| Crystal | Symmetry | Case | Functional | Result |
|---|---|---|---|---|
| BaSr2As2 | P-3m1 | O on As's site | r2SCAN+rVV10 with HSE06 band edges | zero-phonon transition energy for hole capture by the q = 0 defect 1.50 eV; Franck–Condon relaxation energy on hole trapping by the 0 charge state 0.54 eV; average phonon energy for hole capture in charge state 0 22 meV; S (Huang–Rhys, lower bound) for h⁺ capture at q = 0 24.7; classical energy barrier for hole capture by multiphonon emission at charge 0 0.43 eV; vertical emission energy for radiative hole capture by the 0 state 0.97 eV |
| NaPrO2 | I41/amd, no. 141 | Pr monovacancy | r2SCAN with HSE06 band edges | ZPL of the conduction-band-to-defect transition (initial charge state -2) 2.76 eV; relaxation energy for electron capture in charge state -2 0.98 eV; average phonon energy ⟨ħω⟩ for electron trapping at a defect of charge -2 46 meV; lower bound on the HR factor for electron capture at charge -2 21.4; classical barrier for nonradiative electron capture in the -2 charge state 0.81 eV; PL peak position for radiative electron capture by the -2 charge state 1.78 eV |